DFT results

Task: estimate the phonons alone in r²SCAN, at 300 K result for Ti2Sc3N5 (space group I4/mmm).
Answer: electronic mean free path ℓ at room temperature calculated with r²SCAN 9.6 nm

Task: estimate the phonons alone in r²SCAN, at 300 K result for BeRuSc2 (space group P4/mmm).
Answer: electronic mean free path ℓ at room temperature calculated with r²SCAN 6.9 nm

Task: estimate the phonons alone in r²SCAN, at 300 K result for CaNi2Si (space group P63/mmc).
Answer: electronic mean free path ℓ at room temperature calculated with r²SCAN 9.1 nm

Task: estimate the phonons alone in r²SCAN, at 300 K result for Mg3ZrN2 (space group P-3m1).
Answer: electronic mean free path ℓ at room temperature calculated with r²SCAN 17.0 nm

Task: estimate the phonons alone in r²SCAN, at 300 K result for Na2LiSn3 (space group I41/amd).
Answer: electronic mean free path ℓ at room temperature calculated with r²SCAN 6.7 nm

Q: What does phonons alone in r²SCAN, at 300 K give for LiPt3Sn2 (space group P6/mmm)?
A: The electronic mean free path ℓ at room temperature calculated with r²SCAN is 17.8 nm.

Task: estimate the phonons alone in r²SCAN, at 300 K result for Tl2Pd3AuSe6 (space group P-3m1).
Answer: electronic mean free path ℓ at room temperature calculated with r²SCAN 1.0 nm

Task: estimate the phonons alone in r²SCAN, at 300 K result for Ir2BaGe2 (space group I4/mmm).
Answer: electronic mean free path ℓ at room temperature calculated with r²SCAN 14.0 nm

Q: What does phonons alone in r²SCAN, at 300 K give for InNiMgLi (space group F-43m)?
A: The electronic mean free path ℓ at room temperature calculated with r²SCAN is 16.7 nm.

Task: estimate the phonons alone in r²SCAN, at 300 K result for BiSc2As (space group R-3m).
Answer: electronic mean free path ℓ at room temperature calculated with r²SCAN 18.7 nm

Q: What does phonons alone in r²SCAN, at 300 K give for Al4Ru3Li (space group P4/mmm)?
A: The electronic mean free path ℓ at room temperature calculated with r²SCAN is 8.5 nm.

Q: What does phonons alone in r²SCAN, at 300 K give for CdCu2MgSb2 (space group P-4m2)?
A: The electronic mean free path ℓ at room temperature calculated with r²SCAN is 15.6 nm.

Q: What does phonons alone in r²SCAN, at 300 K give for NbGa3 (space group I4/mmm)?
A: The electronic mean free path ℓ at room temperature calculated with r²SCAN is 29.1 nm.

Task: estimate the phonons alone in r²SCAN, at 300 K result for Ag2Ca (space group Fd-3m).
Answer: electronic mean free path ℓ at room temperature calculated with r²SCAN 11.4 nm

Q: What does phonons alone in r²SCAN, at 300 K give for BaIr2BP (space group P4/nmm)?
A: The electronic mean free path ℓ at room temperature calculated with r²SCAN is 3.9 nm.

Task: estimate the phonons alone in r²SCAN, at 300 K result for Be2PdNi (space group Fm-3m).
Answer: electronic mean free path ℓ at room temperature calculated with r²SCAN 12.7 nm

Q: What does phonons alone in r²SCAN, at 300 K give for Ga2Au2ZrHf (space group P-6m2)?
A: The electronic mean free path ℓ at room temperature calculated with r²SCAN is 17.5 nm.

Task: estimate the phonons alone in r²SCAN, at 300 K result for YLaON (space group R3m).
Answer: electronic mean free path ℓ at room temperature calculated with r²SCAN 4.5 nm

Task: estimate the phonons alone in r²SCAN, at 300 K result for PdNa2H2 (space group I4/mmm).
Answer: electronic mean free path ℓ at room temperature calculated with r²SCAN 28.7 nm

Task: estimate the phonons alone in r²SCAN, at 300 K result for Sc3Ir3GeP2 (space group P-62m).
Answer: electronic mean free path ℓ at room temperature calculated with r²SCAN 4.8 nm

Task: estimate the phonons alone in r²SCAN, at 300 K result for Pt2TeSe (space group R3m).
Answer: electronic mean free path ℓ at room temperature calculated with r²SCAN 7.8 nm

Task: estimate the phonons alone in r²SCAN, at 300 K result for CaMgNiAl3 (space group Cmcm).
Answer: electronic mean free path ℓ at room temperature calculated with r²SCAN 12.7 nm

Q: What does phonons alone in r²SCAN, at 300 K give for AlSr4Ge3 (space group Pmm2)?
A: The electronic mean free path ℓ at room temperature calculated with r²SCAN is 10.6 nm.

Q: What does phonons alone in r²SCAN, at 300 K give for cubic Laves phase Rh2Ca?
A: The electronic mean free path ℓ at room temperature calculated with r²SCAN is 2.1 nm.